When Ti2Nb2CuZn in Pmma is calculated with r2SCAN, the unit-cell volume is 191.0 Å³ and the number of atoms in the cell is 12.
When Li5BrF4 in I4/m is calculated with r2SCAN0, the unit-cell volume is 219.0 Å³, the number of formula units Z is 2 and the volume per atom is 10.95 Å³.